Simulation summary

1. wolframite-type ScNbO4 (P2/c), (010) surface: band alignment (HSE06, as a correction to r²SCAN) HSE06 CBO vs. GaN 0.36 eV, hole barrier height Φh from GaN (HSE06) 1.65 eV, lower of the electron and hole barriers from GaN (HSE06, most stable facet) 0.36 eV